Computed values

Compound & Symmetry & Method & Result \\
\hline
TiCrN$_2$ & No. 166 & r2SCAN & mean Bader basin volume (Cr) 7.7 Å³; mean Bader basin volume (Ti) 7.6 Å³; mean Bader basin volume (N) 10.7 Å³ \\
PdMg$_3$ & No. 62 & r2SCAN & mean Bader basin volume (Mg) 8.8 Å³; mean Bader basin volume (Pd) 52.9 Å³ \\
ordered LiMg$_{0.5}$Hg$_{1.5}$ & No. 123 & r2SCAN & mean Bader basin volume (Li) 3.6 Å³; mean Bader basin volume (Mg) 6.9 Å³; mean Bader basin volume (Hg) 32.8 Å³ \\
Mg$_3$CaSi$_3$O$_{10}$ & No. 2 & r2SCAN & mean Bader basin volume (Ca) 11.6 Å³; mean Bader basin volume (Mg) 4.6 Å³; mean Bader basin volume (Si) 2.8 Å³; mean Bader basin volume (O) 14.7 Å³ \\
Ca3AgBi2 & Pnma & r2SCAN+rVV10 & mean Bader basin volume (Ca) 16.5 Å³; mean Bader basin volume (Ag) 31.1 Å³; mean Bader basin volume (Bi) 49.7 Å³ \\
C$_6$H$_6$ONBr & No. 4 & r2SCAN+rVV10 & mean Bader basin volume (C) 9.5 Å³; mean Bader basin volume (H) 5.4 Å³; mean Bader basin volume (O) 16.2 Å³; mean Bader basin volume (N) 15.3 Å³; mean Bader basin volume (Br) 33.6 Å³ \\
V$_2$Hg$_2$O$_7$ & No. 62 & r2SCAN & mean Bader basin volume (Hg) 18.8 Å³; mean Bader basin volume (V) 6.6 Å³; mean Bader basin volume (O) 12.8 Å³ \\
In$_3$AuCa & No. 11 & r2SCAN & mean Bader basin volume (Ca) 15.8 Å³; mean Bader basin volume (Au) 29.6 Å³; mean Bader basin volume (In) 27.0 Å³ \\
anti-CdCl2-type cesium oxide & - & r2SCAN+rVV10 & mean Bader basin volume (Cs) 38.8 Å³; mean Bader basin volume (O) 18.1 Å³ \\
Cu$_2$AgSbTe$_4$ & No. 121 & r2SCAN+rVV10 & mean Bader basin volume (Ag) 24.8 Å³; mean Bader basin volume (Cu) 16.9 Å³; mean Bader basin volume (Sb) 29.7 Å³; mean Bader basin volume (Te) 36.0 Å³ \\
tantalum dioxybromide & No. 63 & r2SCAN+rVV10 & mean Bader basin volume (Ta) 9.6 Å³; mean Bader basin volume (O) 13.0 Å³; mean Bader basin volume (Br) 32.9 Å³ \\
Sn$_2$RhY & No. 63 & r2SCAN & mean Bader basin volume (Y) 16.5 Å³; mean Bader basin volume (Rh) 22.1 Å³; mean Bader basin volume (Sn) 24.2 Å³ \\
CsBi & P21/c & r2SCAN+rVV10 & mean Bader basin volume (Cs) 43.0 Å³; mean Bader basin volume (Bi) 53.4 Å³ \\
Ni$_4$CaB$_4$ & No. 86 & r2SCAN & mean Bader basin volume (Ca) 12.2 Å³; mean Bader basin volume (Ni) 11.1 Å³; mean Bader basin volume (B) 9.2 Å³ \\
AmRb$_6$O$_6$ & No. 148 & r2SCAN & mean Bader basin volume (Rb) 26.6 Å³; mean Bader basin volume (Am) 14.2 Å³; mean Bader basin volume (O) 17.0 Å³ \\
RuCrV$_2$ & No. 123 & r2SCAN & mean Bader basin volume (V) 10.3 Å³; mean Bader basin volume (Cr) 13.2 Å³; mean Bader basin volume (Ru) 17.9 Å³ \\
Rh$_6$Ti$_5$Hf & No. 71 & r2SCAN & mean Bader basin volume (Hf) 13.6 Å³; mean Bader basin volume (Ti) 9.7 Å³; mean Bader basin volume (Rh) 19.9 Å³ \\
ScMnRh2 & Fm-3m & r2SCAN & mean Bader basin volume (Sc) 9.5 Å³; mean Bader basin volume (Mn) 11.7 Å³; mean Bader basin volume (Rh) 19.8 Å³ \\
Li2(NH3)8Te2 & P-1 & r2SCAN+rVV10 & mean Bader basin volume (Li) 3.2 Å³; mean Bader basin volume (N) 19.2 Å³; mean Bader basin volume (H) 4.2 Å³; mean Bader basin volume (Te) 47.7 Å³ \\
MgNiRhO4 & Imma & r2SCAN+U & mean Bader basin volume (Mg) 5.4 Å³; mean Bader basin volume (Ni) 8.4 Å³; mean Bader basin volume (Rh) 10.9 Å³; mean Bader basin volume (O) 12.6 Å³ \\
Pd4PtAg5 & P-1 & r2SCAN & mean Bader basin volume (Pd) 16.1 Å³; mean Bader basin volume (Pt) 18.2 Å³; mean Bader basin volume (Ag) 15.5 Å³ \\
Mo$_2$PrCsO$_8$ & No. 49 & r2SCAN & mean Bader basin volume (Cs) 37.4 Å³; mean Bader basin volume (Pr) 16.6 Å³; mean Bader basin volume (Mo) 10.3 Å³; mean Bader basin volume (O) 16.4 Å³ \\
PaHgSrBr$_6$ & No. 163 & r2SCAN+rVV10 & mean Bader basin volume (Sr) 20.0 Å³; mean Bader basin volume (Hg) 44.0 Å³; mean Bader basin volume (Pa) 21.0 Å³; mean Bader basin volume (Br) 43.2 Å³ \\
Ru$_3$ZrB$_2$ & No. 191 & r2SCAN & mean Bader basin volume (Zr) 14.0 Å³; mean Bader basin volume (Ru) 15.5 Å³; mean Bader basin volume (B) 7.5 Å³ \\